With MVS, we obtain for gupeiite (Fe3Si) (-1.6% uniaxial strain parallel to [001]) a total magnetic moment per atom of 1.79 μ_B/atom. Experiment gives unstrained Fe3Si (D0_3, Fm-3m) a saturation moment per atom of 1.27 μB (6.5 K, bulk, prepared at 800 C).
Calculations on Fe2InY2 in Cmmm, #65 with r²SCAN yield a total magnetic moment per atom of 0.80 μ_B/atom.